Calculated properties

La3Zn4Ge2 (C2/m)
functional: DFT-r2SCAN
formation energy: -0.66 eV/atom

Sn<sub>3</sub>RuSr (I4mm), recoil-free γ-ray resonance absorption by tin-119
functional: DFT-r2SCAN
mean isomer shift against CaSnO3 or SnO2: 2.12 mm/s

KNa2VO4 (I-42m), at 2.5 GPa
functional: DFT-HSE06
lattice constant a: 5.685 Å
lattice constant c: 7.135 Å
density: 2.881 g/cm³
mean distance to the nearest neighbour: 1.975 Å
shortest distance from Na to its first shell of neighbours: 2.255 Å
longest distance from Na to its first shell of neighbours: 2.255 Å

CoTi3V2(PO4)6 (P1)
functional: r2SCAN+U
mean Bader basin volume (Co): 8.8 Å³
mean Bader basin volume (Ti): 6.9 Å³
mean Bader basin volume (V): 11.7 Å³
mean Bader basin volume (P): 2.8 Å³
mean Bader basin volume (O): 15.2 Å³

V4GaGe (P4/mmm)
functional: DFT-r2SCAN
log moment slope with log volume: 5.77
hydrostatic bulk modulus: 130 GPa

Au<sub>4</sub>Mg<sub>4</sub>Sr<sub>3</sub> (Immm)
functional: DFT-r2SCAN
interband ε2 (0.5 eV): 95
interband ε2 (0.75 eV): 69
interband ε2 (1 eV): 44
interband ε2 (1.25 eV): 32
interband ε2 (1.5 eV): 21
interband ε2 (2 eV): 10

SnZnBaF<sub>6</sub> (P3)
functional: DFT-r2SCAN
strongest infrared line: 61 cm-1
strongest infrared line's intensity: 763 km/mol
total infrared intensity: 2392 km/mol
highest polar longitudinal frequency: 471 cm-1

VHfB<sub>4</sub> (Immm)
functional: DFT-r2SCAN
computed band gap with spin-orbit coupling: 0.00 eV

VNbO<sub>4</sub> (C2/c)
functional: r2SCAN+U shifted to the HSE06 gap
refractive index at long wavelengths: 2.47
electronic permittivity: 6.11
refractive index at 589 nm: 2.68
birefringence at long wavelengths: 0.240
birefringence at 589 nm: 0.312
onset of direct absorption at 1 per μm: 2.33 eV

AlIr<sub>2</sub>Sc (P4/mmm)
functional: DFT-r2SCAN
states at Fermi level with spin-orbit coupling: 0.18 per eV per atom
cohesive energy with spin-orbit coupling: 6.14 eV/atom

TlSbTe2 (R-3m)
functional: r2SCAN+rVV10
electron density of states mass: 0.12 m_e
effective density of conduction states at 300 K: 9.9e+17 per cm³
distance to the next conduction band: 0.53 eV
hole mass: 0.12 m_e
hole density of states mass: 0.10 m_e
effective density of valence states at 300 K: 8.3e+17 per cm³

W2Al (I4/mmm)
functional: DFT-r2SCAN
lowest optical phonon at the zone centre (negative if imaginary): 146.8 cm⁻¹

Ti2PdPtCu2In2 (P-4m2)
functional: DFT-r2SCAN
resistivity times mean free path along worst axis: 24.0 ×10⁻¹⁶ Ω m²

ZnCu<sub>3</sub>Au<sub>12</sub> (P4/mmm), In at the Au position (site 3 of 5), 8.33% In-doped
functional: r2SCAN-L
density of states within about 0.4 eV of the Fermi level: 0.299 states/eV per atom

Cd<sub>2</sub>KCs<sub>2</sub>Cl<sub>7</sub> (I4/mmm)
functional: r2SCAN+rVV10
mean Bader charge (Cs): 0.87 e
mean Bader charge (K): 0.90 e
mean Bader charge (Cd): 1.23 e
mean Bader charge (Cl): -0.73 e

OsFe<sub>2</sub>Cl<sub>8</sub> (P1)
functional: DFT-HSE06
computed least direct gap: 1.25 eV

La<sub>2</sub>SrSi<sub>2</sub> (P4/mbm)
functional: DFT-r2SCAN
field gradient Vzz (Sr): 2.31 ×10²¹ V/m²
field gradient's asymmetry (Sr): 0.00
quadrupole coupling size (Sr): 17.1 MHz
highest NQR line (Sr): 2.85 MHz
field gradient Vzz (La): 10.6 ×10²¹ V/m²
field gradient's asymmetry (La): 0.39

IrNi<sub>4</sub>La<sub>2</sub>Ge<sub>3</sub> (P-4m2)
functional: DFT-r2SCAN
mean Bader basin volume (La): 20.2 Å³
mean Bader basin volume (Ni): 14.0 Å³
mean Bader basin volume (Ir): 20.9 Å³
mean Bader basin volume (Ge): 17.7 Å³

Ca<sub>3</sub>N<sub>2</sub> (C2/m)
functional: DFT-r2SCAN
electron Frohlich coupling: 1.18
electron polaron binding: 63 meV
electron polaron mass: 0.39 m_e
hole Frohlich coupling: 2.89
hole polaron binding: 159 meV
hole polaron mass: 3.5 m_e

Hg<sub>2</sub>U(11-20) (P6/mmm), 12.7 Å slab
functional: DFT-PBEsol
density of states within about 0.2 eV of the Fermi level: 1.813 states/eV per atom
spin polarisation near the Fermi level: 59.38 %
largest spin moment on one atom: 2.608 μB

PdRh<sub>2</sub>Sb (P4/mmm)
functional: DFT-r2SCAN
colour CIELAB (L*): 84
colour CIELAB (a*): 1
colour CIELAB (b*): 1
colour CIELAB (C*): 2

Al<sub>2</sub>Ba<sub>3</sub>N<sub>4</sub> (Pnna)
functional: DFT-r2SCAN
gap slope with pressure: 29.5 meV/GPa
computed gap slope with log volume: -2.45 eV
computed least direct gap slope with log volume: -2.05 eV
hydrostatic bulk modulus: 83.0 GPa

Re(0001) on ZnO(11−20) (wurtzite structure)
functional: r2SCAN+rVV10 with HSE06 band edges
remark: the interface didn't stay intact
electron barrier: -0.27 eV

C<sub>10</sub>H<sub>23</sub>N<sub>2</sub>O<sub>2</sub>PS<sub>2</sub> (P-1)
functional: r2SCAN+rVV10
energy above hull: 104 meV/atom
cohesive energy: 4.20 eV/atom
density: 1.26 g/cm³

ZnCd<sub>2</sub>S<sub>3</sub> (Imm2)
functional: DFT-HSE06
lattice thermal conductivity along a at 300 K by the Boltzmann equation in HSE06: 12.84 W/(m K)
lattice thermal conductivity along b at 300 K by the Boltzmann equation in HSE06: 11.38 W/(m K)
lattice thermal conductivity along c at 300 K by the Boltzmann equation in HSE06: 12.27 W/(m K)
free path beyond which half of the heat is carried at 300 K by the Boltzmann equation in HSE06: 191.7 nm
mean lattice thermal conductivity with one isotope of each element at 300 K by the Boltzmann equation in HSE06: 12.74 W/(m K)
share of the heat-carrying phonons' scattering that is by four-phonon collisions at 300 K by the Boltzmann equation in HSE06: 21.8 %

CaBaTe<sub>2</sub> (I4<sub>1</sub>/amd)
functional: r2SCAN shifted to the HSE06 gap + spin-orbit coupling
refractive index at long wavelengths: 2.38
electronic permittivity: 5.68
refractive index at 589 nm: 2.60
birefringence at long wavelengths: 0.005
birefringence at 589 nm: 0.014
onset of direct absorption at 1 per μm: 2.56 eV

C<sub>4</sub>H<sub>12</sub>Cl<sub>3</sub>N<sub>4</sub>O<sub>2</sub>Rh (P-1)
functional: r2SCAN+rVV10
volume: 11.2 Å³/atom

half-Heusler SnNiTi, 300 K
functional: DFT-r2SCAN
lattice thermal conductivity: 18 W/(m K)
isotopically pure lattice thermal conductivity: 19 W/(m K)
lattice thermal conductivity in 100 nm grains: 8.9 W/(m K)
lattice thermal diffusivity: 7.9 mm²/s
isochoric heat capacity: 2.23 MJ/(m³ K)
heat capacity weighted anharmonic linewidth percent of frequency: 0.57
lab value: thermal conductivity = 9.3 W/(m K) (half-Heusler, 298 K)

PtEuGe (P2<sub>1</sub>3)
functional: DFT-r2SCAN
site moments (Eu): 6.82 μB

Al<sub>4</sub>Mo<sub>3</sub>Hf<sub>2</sub> (Fmmm)
functional: DFT-r2SCAN
states at Fermi level with spin-orbit coupling: 0.54 per eV per atom

SnZr<sub>2</sub>SSe<sub>5</sub> (P3m1)
functional: r2SCAN+D3(BJ)
computed smallest direct gap: 1.281 eV

WAcTmO<sub>6</sub> (P312), W-on-Tm antisite defect
functional: r2SCAN with HSE06 band edges
remark: further charges may be stable
unpaired electrons outside 4f shells (charge +3): 0.00
unpaired electrons outside 4f shells (charge +2): 1
unpaired electrons outside 4f shells (charge +1): 0.00
unpaired electrons outside 4f shells (charge 0): 1
unpaired electrons outside 4f shells (charge -2): 1